Simulation summary

[DFT-r2SCAN] MnRhP2 (manganese rhodium phosphide) (space group Pmc21): states at the Fermi level per eV per atom of its element (Mn 3d) = 0.68, states at the Fermi level per eV per atom of its element (Rh 4d) = 0.37, states at the Fermi level per eV per atom of its element (P 3p) = 0.17
[DFT-r2SCAN] Ni3Pt4Si (nickel platinum silicide) (space group I4/mmm): states at the Fermi level per eV per atom of its element (Ni 3d) = 1.63, states at the Fermi level per eV per atom of its element (Pt 5d) = 0.59, states at the Fermi level per eV per atom of its element (Si 3p) = 0.22
[r2SCAN+rVV10] La4Ca2As3N2 (space group I4/mmm): states at the Fermi level per eV per atom of its element (Ca 3d) = 0.034, states at the Fermi level per eV per atom of its element (La 5d) = 0.51, states at the Fermi level per eV per atom of its element (La 4f) = 0.045, states at the Fermi level per eV per atom of its element (As 4s) = 0.001, states at the Fermi level per eV per atom of its element (As 4p) = 0.088, states at the Fermi level per eV per atom of its element (N 2p) = 0.023
[DFT-r2SCAN] Sr-Co-Ga compound SrCo2Ga2 (space group Fddd): states at the Fermi level per eV per atom of its element (Sr 4d) = 0.099, states at the Fermi level per eV per atom of its element (Co 3d) = 0.33, states at the Fermi level per eV per atom of its element (Ga 4s) = 0.016, states at the Fermi level per eV per atom of its element (Ga 4p) = 0.17
[DFT-r2SCAN] La3ZrPd12 (space group P4/mmm): states at the Fermi level per eV per atom of its element (La 5d) = 0.30, states at the Fermi level per eV per atom of its element (La 4f) = 0.029, states at the Fermi level per eV per atom of its element (Zr 4d) = 0.38, states at the Fermi level per eV per atom of its element (Pd 4d) = 0.042
[DFT-r2SCAN] Sr-Ir-In compound Sr2Ir2In (space group C2/c): states at the Fermi level per eV per atom of its element (Sr 4d) = 0.22, states at the Fermi level per eV per atom of its element (Ir 5d) = 0.65, states at the Fermi level per eV per atom of its element (In 5s) = 0.044, states at the Fermi level per eV per atom of its element (In 5p) = 0.52
[DFT-r2SCAN] Ca-Y-Cu-Zn compound CaYCuZn (space group P4mm): states at the Fermi level per eV per atom of its element (Ca 3d) = 0.58, states at the Fermi level per eV per atom of its element (Y 4d) = 0.81, states at the Fermi level per eV per atom of its element (Cu 3d) = 0.070, states at the Fermi level per eV per atom of its element (Zn 3d) = 0.008
[DFT-r2SCAN] ScMnRh2 (space group P4/mmm): states at the Fermi level per eV per atom of its element (Sc 3d) = 0.28, states at the Fermi level per eV per atom of its element (Mn 3d) = 0.25, states at the Fermi level per eV per atom of its element (Rh 4d) = 0.20
[DFT-r2SCAN] Ti6ZnGa2 (space group C2/m): states at the Fermi level per eV per atom of its element (Ti 3d) = 0.94, states at the Fermi level per eV per atom of its element (Zn 3d) = 0.010, states at the Fermi level per eV per atom of its element (Ga 4s) = 0.013, states at the Fermi level per eV per atom of its element (Ga 4p) = 0.21
[DFT-r2SCAN] Y2Ni3CuAs4 (yttrium nickel copper arsenide) (space group P-4m2): states at the Fermi level per eV per atom of its element (Y 4d) = 0.31, states at the Fermi level per eV per atom of its element (Ni 3d) = 0.45, states at the Fermi level per eV per atom of its element (Cu 3d) = 0.11, states at the Fermi level per eV per atom of its element (As 4s) = 0.032, states at the Fermi level per eV per atom of its element (As 4p) = 0.25
[DFT-r2SCAN] La-Ni-Au compound LaNi2Au (space group Pmma): states at the Fermi level per eV per atom of its element (La 5d) = 0.44, states at the Fermi level per eV per atom of its element (La 4f) = 0.046, states at the Fermi level per eV per atom of its element (Ni 3d) = 0.52, states at the Fermi level per eV per atom of its element (Au 5d) = 0.059
[DFT-r2SCAN] Ca-Pt-Cu compound Ca3PtCu (space group Pmmn): states at the Fermi level per eV per atom of its element (Ca 3d) = 0.39, states at the Fermi level per eV per atom of its element (Pt 5d) = 0.12, states at the Fermi level per eV per atom of its element (Cu 3d) = 0.052